Computed values

formula	symmetry	theory	result
AgSnIrS₃	Cmcm, no. 63	r²SCAN	occupied Ir 5d band center relative to the Fermi level -2.94 eV; number of 3p electrons per sulfur atom in filled states 4.5; occupied S 3p band center relative to the Fermi level -3.80 eV
Cu2SbSe3	C2/m	r2SCAN+rVV10	occupied Se 4p band center relative to the Fermi level -3.11 eV
Ta₂V₄C₃As₃	C2/c, no. 15	r²SCAN	occupied As 4s band center relative to the Fermi level -12.02 eV; number of 4p electrons per arsenic atom in filled states 3.7; occupied As 4p band center relative to the Fermi level -4.24 eV
Rb₂Cu₃PaCl₁₂	C2/m, no. 12	r2SCAN+U+rVV10	occupied Pa 5f band center relative to the Fermi level -3.65 eV; number of 3p electrons per chlorine atom in filled states 5.4; occupied Cl 3p band center relative to the Fermi level -3.63 eV
Rh₂SnS₃	P3̄m1, no. 164	r²SCAN	occupied S 3p band center relative to the Fermi level -3.85 eV
LaSb₃	Pm3̄m, no. 221	r2SCAN+rVV10	occupied Sb 5p band center relative to the Fermi level -2.91 eV